When MgZnSe2 (space group P3m1) is calculated with HSE06, the calculated bandgap is 2.3 eV.